Simulation summary

With r2SCAN+rVV10, we obtain for Na3AlP2 (Ibam, orthorhombic) a density of 1.99 g/cm³, an energy above competing phases of -62 meV/atom and a cohesive energy of 3.01 eV/atom. In the lab, it shows a density of 1.94 g/cm³ (orthorhombic, X-ray density).
With GFN1-xTB (tight binding), we obtain for ordered Ge0.2Si0.8C (P3m1, trigonal) (biaxial ε_∥ = +1%, (0001) plane) a hole mass (harmonic mean over directions) of 1.164 m_e, an energy relative to the unstrained cell of 3.346 meV/atom and a mean in-plane stress, positive in tension of 4.599 GPa.
With DFT (r2SCAN), we obtain for CrB-type VB (Cmcm) (remark: without LO-TO splitting) a top optical phonon of 791 cm-1.
With PBE0@PBE, we obtain for gallium arsenide a computed smallest direct gap of 1.937 eV. As measured, GaAs (F-43m) has a band gap of 1.43 eV (bulk).
With r2SCAN+rVV10, we obtain for Al4CrO5(OH)5 (Cmc21, orthorhombic) an energy of formation of -2.42 eV/atom.
Calculations on La3GeI5 (P21/m, monoclinic) with HSE06+D3 yield a computed band gap of 0.53 eV.
Calculations on Ti2CN (R3m, rhombohedral) with DFT-PBEsol yield a computed band gap of 0.00 eV.
Calculations on KNa2Li2Bi4 (P4/mmm, tetragonal) with r2SCAN+rVV10 yield a share of sunlight that a flat surface absorbs of 29 %, a plasmonic quality −ε1/ε2 at 555 nm of 6.38, a reflectance at 555 nm of 71 % and a contrast of the reflectance between polarisations at 555 nm of 73 points.
With PBE0, we obtain for cubic diamond (carbon) (biaxial ε_∥ = -1.6%, (001) plane) a computed band gap of 5.88 eV. Measurements on unstrained C (diamond, Fd-3m) find a band gap of 5.33 eV.
Calculations on lead cobalt tungstate (R3, rhombohedral) with DFT-PBE yield a density of 9.56 g/cm³, an energy above competing phases of 128 meV/atom and a cohesive energy of 5.25 eV/atom.
Calculations on Sr2Bi2Sn3I10 (R3m) with r2SCAN+rVV10 yield a volume of 41.6 Å³/atom.
Calculations on CsHoS2 (R-3m, rhombohedral) with hybrid DFT (HSE06) (remark: 4f levels left out) yield a computed least direct gap of 3.58 eV.
Calculations on Na4Be3P3Br (P-6m2) with r2SCAN+rVV10 yield an energy of formation of -0.47 eV/atom.
Calculations on Rb2Au3Bi (R3m, rhombohedral) with DFT-PBE yield a density of 7.69 g/cm³, an energy above competing phases of 37 meV/atom, a cohesive energy of 2.50 eV/atom and a states at Fermi level of 0.09 per eV per atom.
With DFT-PBEsol, we obtain for α-quartz-type beryllium fluoride (remark: doubtful) a mean linear thermal expansion coefficient at 300 K of 30.01 10⁻⁶/K and a thermal expansion coefficient along the c axis at 300 K of 29.11 10⁻⁶/K. Experiment gives BeF2 (amorphous) a linear thermal expansion coefficient of 4 10⁻⁶/K and a linear thermal expansion coefficient of 7.5 10⁻⁶/K (298 K).
With DFT-PBE, we obtain for MoSi2-type Zr2Pd (I4/mmm, tetragonal) a density of 7.91 g/cm³, a cohesive energy of 5.86 eV/atom and a states at Fermi level of 0.70 per eV per atom. In the lab, Zr2Pd (amorphous) shows a density of 7.97 g/cm³ (melt-spun metallic glass, nominal composition).
Calculations on SrZn2N2 (P-3m1, trigonal) with DFT (r2SCAN) yield a density of 6.10 g/cm³, an energy above competing phases of -6 meV/atom and a cohesive energy of 3.29 eV/atom.
Calculations on ordered LiTa0.5Nb0.5O3 (R-3, rhombohedral) with DFT-PBEsol yield a mean electronic relative permittivity of 5.906, a long-wavelength refractive index (mean over directions) of 2.430 and a birefringence (extraordinary less ordinary index) of 0.111.
With PET-OMat-S (machine-learned potential), we obtain for ordered Al0.25In0.75N (P-43m, cubic) an energy of formation of -0.30 eV/atom.
Calculations on NaAgMoO4 (C2/m, monoclinic) with DFT (r2SCAN) yield an energy of formation of -1.77 eV/atom.
With hybrid DFT (HSE06), we obtain for LiInSnTe4 (I-4, tetragonal) a computed band gap of 1.54 eV.
Calculations on manganese(II) oxide (Pa-3, cubic) with DFT (r2SCAN) yield a density of 5.08 g/cm³, an energy above competing phases of 74 meV/atom and a cohesive energy of 4.86 eV/atom. Experimentally, MnO (Fm-3m) has a cohesive energy of 4.75 eV per atom (six-coordinate structure). Experimentally, MnO (manganosite, Fm-3m) has a density of 5.365 g/cm³ (from cell volume).
Calculations on LaIrB (Cmce, orthorhombic) with DFT (r2SCAN) yield a spin polarisation of the current, negative for the minority spin of 0.0 %, a lowest plasma frequency of any direction of 2.43 eV, a highest plasma frequency of any direction of 2.80 eV, a resistivity times mean free path of 25.5 10⁻¹⁶ Ω m², a resistivity times mean free path, along the best axis of 21.8 10⁻¹⁶ Ω m² and a resistivity times mean free path, along the worst axis of 27.9 10⁻¹⁶ Ω m².
Calculations on YHgTlPb (P4/mmm, tetragonal) with DFT (r2SCAN) yield a net moment of 0.00 μB/atom.
With r2SCAN+U, we obtain for LuFe2HfO6 (P21/m, monoclinic) a computed band gap of 1.57 eV.
With vdW-DF2, we obtain for Pb2NH (R-3m, rhombohedral) (remark: without LO-TO splitting) a top optical phonon of 397 cm-1.
With DFT (r2SCAN), we obtain for β-cristobalite silica (I-42d, tetragonal) (pressurized to 2 GPa) (remark: doubtful) a change in volume of -7.695 %.
With DFT (r2SCAN), we obtain for YGaAl (P-6m2, hexagonal) a density of 4.80 g/cm³, a cohesive energy of 4.17 eV/atom and a states at Fermi level of 0.402 per eV per atom.
Calculations on GeV2O6 (Pnnm, orthorhombic) with DFT (r2SCAN) yield a largest atomic moment of 0.72 μB, a magnetisation of 0.00 T and a lead of parallel spins over the best other order of -9.5 meV per magnetic atom.
With HSEsol, we obtain for Cs3Au3Sb2 (R-3m, rhombohedral) a computed least direct gap of 1.75 eV and a density of 7.11 g/cm³.
With DFT (r2SCAN), we obtain for LaPaO4 (I41/amd) an electronic permittivity of 5.17, a lowest optical vibration at Γ of 73 cm⁻¹ and a highest vibration at Γ, with the longitudinal shift of 624 cm⁻¹.
Calculations on ZrSb (Fm-3m, cubic) with DFT (r2SCAN) yield a density of states within about 0.2 eV of the Fermi level of 0.642 states/eV per atom and a mean Fermi velocity of 6.097 10⁵ m/s.